Computed values

compound & symmetry & case & functional & electronic heat capacity coefficient γ [mJ/(mol K²)] \\
\hline
VPt$_3$Zn$_2$ & P4/mmm, no. 123 & - & PBEsol+DMFT & 9.144 \\
RuNiPd$_4$ & Amm2, no. 38 & - & PBEsol+DMFT & 38.016 \\
Co8N & Fm-3m & +4.5% shear strain between [001] and [110] & PBEsol+DMFT & 154.08 \\
Nb$_6$W & R$\bar{3}$, no. 148 & - & PBEsol+DMFT & 21.504 \\
Ca$_2$PdRh$_3$Ge$_2$P$_2$ & C2, no. 5 & - & PBEsol+DMFT & 12.68 \\
Ni$_2$AuSn$_4$ & R$\bar{3}$m, no. 166 & +2.4% biaxial strain in the (11-20) plane & PBEsol+DMFT & 7.560 \\
Hf6CoPt & Pm-3 & - & PBEsol+DMFT & 26.448 \\
Ru$_2$Co$_5$ & - & film, in (0001) orientation,, about 14 Å thick ({111} on the underlying cubic axes) & PBEsol+DMFT & 72.66 \\
Pd3Au & I4/mmm & -0.75% biaxial strain in the (100) plane & PBEsol+DMFT & 16.640 \\
MoTlOF$_2$ & P4/mmm, no. 123 & P4/mmm order & PBEsol+DMFT & 31.570 \\
Hf$_2$VSe$_3$Te$_3$ & P3m1, no. 156 & - & PBEsol+DMFT & 44.919 \\
TiCo$_7$ & P$\bar{6}$m2, no. 187 & - & PBEsol+DMFT & 61.312 \\
ordered RuGe$_{0.5}$Si$_{0.5}$ & Fm$\bar{3}$m, no. 225 & - & PBEsol+DMFT & 0.692 \\
Co$_4$NiCu$_3$ & R$\bar{3}$m, no. 166 & at 7.5 GPa & PBEsol+DMFT & 121.76 \\
LaFeIrSi2 & F222 & F222 order & PBEsol+DMFT & 5.870 \\
Ca2Ni4AgP3 & P-4m2 & - & PBEsol+DMFT & 17.76 \\
Ni$_3$Zn$_3$Si & R$\bar{3}$m, no. 166 & - & PBEsol+DMFT & 9.051 \\
L12 TiAl$_3$ & - & -3% uniaxial strain along [110] & PBEsol+DMFT & 5.880 \\
CoNi$_2$ & P$\bar{3}$m1, no. 164 & - & PBEsol+DMFT & 53.19 \\
BaRuRhP$_2$ & I$\bar{4}$m2, no. 119 & - & PBEsol+DMFT & 4.070 \\
Ti$_2$NbMoSe$_8$ & Cm, no. 8 & +1.5% biaxial strain in the (100) plane, other dimensions held & PBEsol+DMFT & 38.05 \\
Co$_6$PdCu & Pmm2, no. 25 & - & PBEsol+DMFT & 123.76 \\
Ag$_3$CuBr$_8$ & R$\bar{3}$m, no. 166 & - & PBEsol+DMFT & 13.24 \\
MoGeO2 & R-3m & -2% uniaxial strain along [11-20] & PBEsol+DMFT & 3.248 \\
Ta$_2$Nb$_5$V$_5$ & P2/m, no. 10 & - & PBEsol+DMFT & 62.86 \\
Fe$_6$MnPdB$_4$ & Amm2, no. 38 & - & PBEsol+DMFT & 161.8 \\
Zr$_2$Mn$_3$In & R$\bar{3}$m, no. 166 & at 5 GPa & PBEsol+DMFT & 33.684 \\
NbIr$_2$ & I4/mmm, no. 139 & - & PBEsol+DMFT & 9.804 \\
WCo$_2$Pt & I$\bar{4}$m2, no. 119 & - & PBEsol+DMFT & 20.736 \\
BaLaPd$_2$P$_2$ & P$\bar{3}$m1, no. 164 & -3.6% biaxial strain in the (0001) plane & PBEsol+DMFT & 3.798 \\
Pt$_2$Co$_3$In$_3$ & P$\bar{6}$2m, no. 189 & - & PBEsol+DMFT & 210.32 \\
LaCoNiAs$_2$ & - & film, in (100) orientation,, about 8 Å thick, with Nd for the outermost La & PBEsol+DMFT & 21.710 \\